Simulation summary

Compound  Space group  Method  Result
Li₆NBrCl₂  C2/m  HSE06  unit-cell volume (Z = 2) 344.2 Å³
CaTi₂Pb₂  P4/nmm  PBEsol  conventional cell volume (10 atoms) 251.7 Å³